Computed values

When NiInTiSe3 (space group P21/m) is calculated with HSE06, the calculated electronic band gap is 0.05 eV. When KAtO3 (space group R3m, No. 160) is calculated with HSE06, the calculated electronic band gap is 2.09 eV. We ran HSE06 on LiPTeO5 (space group P-1) and found that its calculated electronic band gap is 5.16 eV. We ran r2SCAN+rVV10 on Pa3TeI7 (space group P3m1, No. 156) and found that its calculated electronic band gap is 0.54 eV. We ran r2SCAN+rVV10 on C13H22O3 (space group P2_1, No. 4) and found that its calculated electronic band gap is 5.07 eV. When Nb14WMo (space group Cmmm) is calculated with r²SCAN, the calculated electronic band gap is 0.00 eV. When the W2SrO6 (010) surface (space group C2/m, No. 12) (4.4 Å film) is calculated with PBEsol, the calculated electronic band gap is 2.50 eV. We ran HSE06 on HgGeTe (space group P3m1, No. 156) and found that its calculated electronic band gap is 0.00 eV. We ran HSE06 on ScCrN2 (space group R-3m) and found that its calculated electronic band gap is 2.47 eV. When AmCm3(PO4)4 (space group Cm, No. 8) is calculated with HSE06, the calculated electronic band gap is 3.56 eV. We ran HSE06 on h-yttrium manganite (space group P6_3cm, No. 185) and found that its calculated electronic band gap is 2.59 eV. When YMnO3 (P63cm) is measured, the optical gap is 1.28 eV (hexagonal, single crystal, 298 K, absorption edge). When C8H3ClO3 (space group P-1, No. 2) is calculated with HSE06, the calculated electronic band gap is 3.63 eV.